Calculated properties

Compound; Symmetry; Method; Remark; Result
trirutile cobalt antimonate; -; LDA; other calculations of this phase find no net moment; net magnetic moment 3.07 μB per formula unit
monoclinic Au2NbSbO6; C2/m; r²SCANh; -; magnetic moment 0.00 μB per formula unit
NpP; Fm-3m; PBEsol; -; total magnetization 3.60 μB per formula unit
Na2Ca2I3Br3; R32; r2SCAN; -; total magnetic moment per formula unit 0.00 μB
orthorhombic PtPdNiGa; Pmmm; HSE06; -; magnetic moment 0.96 μB/formula unit
tetragonal K5ScS4; I-4; r²SCAN+rVV10; -; magnetic moment 0.00 μB/formula unit
rhombohedral Tl3CrNp3Se8; R-3m; r²SCAN+rVV10; -; total spin moment 0.00 μB/formula unit
monoclinic ErV3O9; C2/c; r2SCAN; 4f moments left out; net moment per formula unit 0.00 μB
monoclinic CaCoS2O8; C2/m; HSE06; other calculations of this phase find no net moment; magnetic moment per formula unit 3.0 μB
rhombohedral AlBiFe2O6; R3; PBEsol; another spin order may be lower; magnetic moment 6.0 μB per formula unit
monoclinic (NH4)3MgZn4Ga2F15; C2; HSEsol; -; magnetic moment 0.00 μB/formula unit
1T-Sc2CCl2; P-3m1; r²SCAN+rVV10; -; magnetic moment 0.00 μB/formula unit
LiMnO4; Cmcm; r2SCAN; -; total magnetization 0.00 μB per formula unit
LaNi12C6; R-3m; PBE; -; magnetic moment 0.00 μB per formula unit
tetragonal PtCu2Te; I-4; r2SCAN; -; total spin moment per formula unit 0.00 μB
tetragonal Sc4IrAu; P4/mmm; TM; "doubtful; another spin order may be lower"; magnetic moment 0.93 μB per formula unit
orthorhombic Pd6SiSb; Pmc21; r2SCAN; -; magnetic moment per formula unit 0.00 μB
orthorhombic LaMn2Zn3; Cmcm; PBE; another spin order may be lower; net magnetic moment 6.39 μB per formula unit
La2CuSi; P21/m; r2SCAN; -; net magnetic moment 0.27 μB/formula unit
cubic CrReO4; P-43m; MS2; another spin order may be lower; net magnetic moment 4.91 μB/formula unit
La2H5; P4/nmm; r²SCAN+rVV10; -; magnetic moment per formula unit 0.00 μB
tetragonal Cs2InBr5; P4/mmm; r²SCAN+rVV10; -; total magnetization 0.00 μB per formula unit
hexagonal ZrMoP; P-62m; r2SCAN; -; total magnetic moment 0.00 μB per formula unit
AgZn6Al17O32; P-42m; r2SCAN; -; magnetic moment per formula unit 0.00 μB